Crystal  Symmetry  Functional  Result
Gd$_{6}$TaO$_{12}$  R-3  MACE-MPA-0 (machine-learned potential)  volume of the conventional unit cell (hexagonal axes, 57 atoms) 816.7 Å³
NiAu5  Cmmm  r2SCAN+rVV10  volume of the conventional unit cell 193.5 Å³; number of atoms in the cell 12; volume per atom 16.13 Å³